DFT results

F10MoRb4 (Cm, No. 8) / r²SCAN / rubidium 4p occupation number per atom 6.0 / occupied Rb 4p band center relative to the valence band maximum -7.92 eV / molybdenum 4d occupation number per atom 2.9 / occupied Mo 4d band center relative to the valence band maximum -6.08 eV / fluorine 2p occupation number per atom 5.6 / occupied F 2p band center relative to the valence band maximum -2.92 eV
C8H8Br2O (P21) / r²SCAN with spin–orbit coupling / Eg (r2SCAN+SOC) 3.84 eV
Bi2Sr3 (R-3c, No. 167) / GGA-PBEsol (remark: without LO-TO splitting) / highest phonon wavenumber at q = 0 (without LO–TO splitting) 131 cm^-1
P63/mmc Nd(0001) on R-3m LaCuO2(01-12) / r²SCAN+rVV10 (remark: this method failed a lab check: work of separation) / work of separation per unit area 1.64 J/m²